Q: What does r2SCAN+rVV10 give for Bi2Cs3In (No. 72)?
A: The gap slope with pressure is 188 meV/GPa, the calculated gap slope with log volume is -2.06 eV, the calculated least direct gap slope with log volume is -2.06 eV and the hydrostatic bulk modulus is 10.9 GPa.

Q: What does r2SCAN+rVV10 give for AgTe2Y (No. 156)?
A: The gap slope with pressure is -54.4 meV/GPa, the calculated gap slope with log volume is 2.68 eV, the calculated least direct gap slope with log volume is 1.00 eV and the hydrostatic bulk modulus is 49.3 GPa.

Task: estimate the r2SCAN+rVV10 result for KS2Sm (No. 166) (remark: 4f levels left out).
Answer: gap slope with pressure -44.4 meV/GPa, calculated gap slope with log volume 2.08 eV, calculated least direct gap slope with log volume 2.19 eV and hydrostatic bulk modulus 46.8 GPa

Task: estimate the r2SCAN+rVV10 result for Ca5MgSe6 (No. 12).
Answer: gap slope with pressure -44.6 meV/GPa, calculated gap slope with log volume 2.48 eV, calculated least direct gap slope with log volume 1.05 eV and hydrostatic bulk modulus 55.6 GPa

Task: estimate the DFT-r2SCAN result for BaC4Ca3O12 (No. 155).
Answer: gap slope with pressure 29.8 meV/GPa, calculated gap slope with log volume -2.15 eV and hydrostatic bulk modulus 71.9 GPa

Task: estimate the r2SCAN+U result for CrNdO6Te (No. 163) (remark: 4f levels left out; 4f moments left out).
Answer: gap slope with pressure 18.9 meV/GPa, calculated gap slope with log volume -2.85 eV, calculated least direct gap slope with log volume -2.93 eV, log moment slope with log volume 0.13 and hydrostatic bulk modulus 151 GPa

Task: estimate the r2SCAN+rVV10 result for Ba2HfSe5Zn (No. 36).
Answer: gap slope with pressure -50.2 meV/GPa, calculated gap slope with log volume 2.19 eV, calculated least direct gap slope with log volume 1.81 eV and hydrostatic bulk modulus 43.7 GPa

Q: What does r2SCAN+rVV10 give for rubidium tetrabromozincate (Rb2ZnBr4) (No. 62)?
A: The gap slope with pressure is 34.8 meV/GPa, the calculated gap slope with log volume is -0.50 eV, the calculated least direct gap slope with log volume is -0.50 eV and the hydrostatic bulk modulus is 14.4 GPa.

Task: estimate the r2SCAN+rVV10 result for C14H9Cl2N (No. 2).
Answer: gap slope with pressure -92.6 meV/GPa, calculated gap slope with log volume 1.09 eV, calculated least direct gap slope with log volume 1.01 eV and hydrostatic bulk modulus 11.8 GPa

Task: estimate the DFT-r2SCAN result for Mg2O4Pt (No. 74).
Answer: gap slope with pressure 5.5 meV/GPa, calculated gap slope with log volume -0.84 eV, calculated least direct gap slope with log volume -1.61 eV and hydrostatic bulk modulus 154 GPa

Q: What does r2SCAN+rVV10 give for AsBaISr (No. 160)?
A: The gap slope with pressure is -93.1 meV/GPa, the calculated gap slope with log volume is 2.71 eV, the calculated least direct gap slope with log volume is 2.66 eV and the hydrostatic bulk modulus is 29.1 GPa.

Q: What does r2SCAN+rVV10 give for triarsenic acid (H5As3O10) (No. 2)?
A: The gap slope with pressure is 41.5 meV/GPa, the calculated gap slope with log volume is -1.16 eV, the calculated least direct gap slope with log volume is -1.13 eV and the hydrostatic bulk modulus is 28.0 GPa.

Task: estimate the DFT-r2SCAN result for β-potassium sulfate.
Answer: gap slope with pressure 174 meV/GPa, calculated gap slope with log volume -6.00 eV, calculated least direct gap slope with log volume -6.00 eV and hydrostatic bulk modulus 34.5 GPa

Task: estimate the r2SCAN+U result for BaFe4O7 (No. 176).
Answer: gap slope with pressure -4.2 meV/GPa, calculated gap slope with log volume 0.56 eV, calculated least direct gap slope with log volume 0.28 eV, log moment slope with log volume 0.12 and hydrostatic bulk modulus 133 GPa

Task: estimate the r2SCAN+rVV10 result for BOS (No. 1).
Answer: gap slope with pressure -329 meV/GPa, calculated gap slope with log volume 5.02 eV, calculated least direct gap slope with log volume -0.37 eV and hydrostatic bulk modulus 15.3 GPa

Task: estimate the DFT-r2SCAN result for O9Sr3Ti2Zr (No. 12).
Answer: gap slope with pressure 19.8 meV/GPa, calculated gap slope with log volume -3.44 eV, calculated least direct gap slope with log volume -3.31 eV and hydrostatic bulk modulus 174 GPa